Computed values

Compound & Space group & Theory & Calculated band-gap energy [eV] \\
\hline
trigonal LiSrCeCl6 & P-31c & HSE06 & 4.83 \\